Simulation summary

SevenNet-0 (machine-learned potential) predicts that BrCa2ClH2O2 (space group P3m1) (remark: without LO-TO splitting) has a highest zone-center phonon frequency of 3665 cm⁻¹.
HSE predicts that CsC4O2N2H3S (space group C2/m) has a computed band gap of 4.14 eV.
r²SCAN gives V2Fe3 (space group I4/mmm) a shear modulus of 96.8 GPa, a Young's modulus of 238 GPa, a Poisson ratio of 0.23, a density of 7.19 g/cm³, a hydrostatic bulk modulus of 147 GPa and a universal anisotropy index of 0.06.
r2SCAN+rVV10 predicts that C8H9NS (space group P21/c) has an elastic constant (C46) of -2.5 GPa.